Calculated properties

| Formula | Space group | Method | Result |
|---|---|---|---|
| Mg2Al2S3Te2 | #164 | rev-vdW-DF2 | cell volume V (9 atoms) 216.5 Å³ |
| TaCoRu | #194 | DFT (PBEsol) | cell volume V (6 atoms) 80.63 Å³ |
| MgPdTe | #216 | MS1 | cell volume V (12 atoms) 252.9 Å³ |
| KNaBeGeCl6 | #146 | hybrid DFT (HSE06) | cell volume V (hexagonal axes, 30 atoms) 883.0 Å³ |
| HfZr3O | #221 | vdW-DF3-opt1 | cell volume V 90.93 Å³; number of atoms in the cell 5 |
| VHfTaC3 | #107 | r²SCAN+rVV10 | cell volume V (12 atoms) 130.4 Å³ |
| UAu2Bi7 | P-3m1 | DFT (r2SCAN) | cell volume V (20 atoms) 658.0 Å³ |
| TeO2 | #14 | rev-vdW-DF2 | cell volume V 184.9 Å³; number of formula units Z 4 |
| Zr2MoRu | #123 | DFT (r2SCAN) | cell volume V 71.72 Å³; number of formula units Z 1; volume per atom 17.93 Å³ |
| CsBrF4 | #140 | DFT (PBE) | cell volume V 577.0 Å³; number of atoms in the cell 24 |
| orthorhombic BaF2 | #62 | SevenNet-0 (machine-learned potential) | cell volume V 226.6 Å³; number of atoms in the cell 12 |
| Cs2HgGeSe4 | #121 | hybrid DFT (HSE06) | cell volume V 540.1 Å³; number of atoms in the cell 16 |
| Ti4Rh4Bi3As | P-43m | PET-OMAD-S (machine-learned potential) | cell volume V (Z = 1) 227.1 Å³ |
| Ir2RhAl4 | #10 | DFT (PBEsol) | cell volume V 206.3 Å³; number of atoms in the cell 14 |
| TaSe2 | #42 | rVV10 | cell volume V 277.4 Å³; number of atoms in the cell 12; volume per atom 23.11 Å³ |
| Co3Ni2AgIn2 | #160 | hybrid DFT (HSE06) | cell volume V (hexagonal axes, 24 atoms) 360.9 Å³ |